Calculated properties

Ruddlesden–Popper SrLa2Fe2O7 (I4/mmm) was studied in r2SCAN+U, where its quadrupole coupling size (La) equals 80.5 MHz, its highest NQR line (La) equals 17.3 MHz, its field gradient Vzz (Fe) equals 4.50 ×10²¹ V/m² and its field gradient's asymmetry (Fe) equals 0.00.
Within r2SCAN+rVV10, Bi2CuSbSe5 (Cmc21) is found to have a quadrupole coupling size (Sb) of 129 MHz and a highest NQR line (Sb) of 38.8 MHz.
Within r2SCAN meta-GGA, Ca12Ni6In (Im-3) is found to have a quadrupole coupling size (Ni) of 7.46 MHz, a highest NQR line (Ni) of 3.77 MHz and a field gradient Vzz (In) of 0.00 ×10²¹ V/m².
Co9Ge4B2 (I-42m) was studied in r2SCAN meta-GGA, where its quadrupole coupling size (B) equals 0.748 MHz and its highest NQR line (B) equals 0.388 MHz.
KSrBe2(BO3)2F (P63/m) was studied in r2SCAN meta-GGA, where its quadrupole coupling size (Sr) equals 54.2 MHz, its highest NQR line (Sr) equals 9.04 MHz, its field gradient Vzz (Be) equals 0.52 ×10²¹ V/m², its field gradient's asymmetry (Be) equals 0.00, its quadrupole coupling size (Be) equals 0.663 MHz and its highest NQR line (Be) equals 0.331 MHz.
Hf2Co3Ir (R-3m) was studied in r2SCAN meta-GGA, where its quadrupole coupling size (Co) equals 49.2 MHz and its highest NQR line (Co) equals 10.2 MHz.
Within r2SCAN meta-GGA, Hf8Sb2As (C2/m) is found to have a quadrupole coupling size (As) of 20.8 MHz and a highest NQR line (As) of 10.5 MHz.
Cs2OsCl4F2 (I4/mmm) was studied in r2SCAN+rVV10, where its quadrupole coupling size (Cl) equals 34.6 MHz, its highest NQR line (Cl) equals 17.7 MHz, its field gradient Vzz (F) equals 12.0 ×10²¹ V/m² and its field gradient's asymmetry (F) equals 0.00.